cubic Y₃Ni₆Ga₂ (space group Im3̄m) / DFT-r2SCAN / coherence length ξ of the defect-free superconductor calculated with the r2SCAN functional 695 nm / intrinsic London penetration depth calculated with r²SCAN 109 nm / r2SCAN-calculated λ × mean-squared phonon energy 118 meV² / logarithmic average phonon frequency ω_log in r2SCAN 15.6 meV / μ₀H_c(0 K) 3 mT